First-principles data

| Crystal | Space group | Functional | Result |
|---|---|---|---|
| Bi2InS4 | Pbam | r2SCAN+rVV10 | cell volume 337.1 Å³; number of atoms in the cell 14 |
| Mg$_{2}$InGa$_{3}$O$_{8}$ | #166 | r2SCAN meta-GGA | cell volume (hexagonal axes, 42 atoms) 460.4 Å³; volume per atom 10.96 Å³ |
| AuInGa$_{2}$O$_{6}$ | #2 | r2SCAN meta-GGA | cell volume (40 atoms) 448.8 Å³; volume per atom 11.22 Å³ |
| MgAl | #10 | EAM (force field) | cell volume 115.3 Å³; number of formula units Z 3; volume per atom 19.22 Å³ |
| MnPd$_{2}$Pt$_{2}$Zn$_{3}$ | #47 | r2SCAN+rVV10 | cell volume 112.7 Å³; number of atoms in the cell 8 |
| Sc$_{3}$In$_{2}$N$_{5}$ | #139 | DFT (PBEsol) | cell volume (20 atoms) 234.1 Å³ |
| Cs$_{2}$CaS$_{2}$ | #72 | HSE06 hybrid DFT | cell volume 767.1 Å³; number of formula units Z 4 |
| HfTi$_{2}$V$_{6}$Mn$_{3}$ | #71 | r2SCAN+rVV10 | cell volume 323.8 Å³; number of atoms in the cell 24; volume per atom 13.49 Å³ |
| BaV$_{3}$S$_{6}$I$_{2}$ | #150 | r2SCAN meta-GGA | cell volume 355.9 Å³; number of formula units Z 1 |
| PmRhBi | #62 | r2SCAN meta-GGA | cell volume 281.2 Å³; number of formula units Z 4 |
| BaBiCuTe$_{3}$ | #63 | DFT (PBEsol) | cell volume 735.6 Å³; number of atoms in the cell 24 |
| MnFe$_{2}$Pt$_{2}$Ni$_{5}$ | #99 | DFT (PBEsol) | cell volume 118.6 Å³; number of atoms in the cell 10 |